Computed values

Crystal	Symmetry	Method	Result
Nb3Hf	Immm, orthorhombic	DFT-r2SCAN	net magnetization 0.00 Bohr magnetons per atom
CdLiPO4	Pnma, orthorhombic	DFT-r2SCAN	mean Bader atomic volume of lithium 3.2 Å^3; mean Bader atomic volume of cadmium 14.7 Å^3; mean Bader atomic volume of phosphorus 2.8 Å^3; mean Bader atomic volume of oxygen 15.0 Å^3